DFT results

monoclinic TiV2NbO8 (space group P2/m, monoclinic), at 5 gigapascals by r²SCAN => distance from oxygen to the furthest atom in its first coordination sphere 2.046 Å, change in cell volume -2.041 %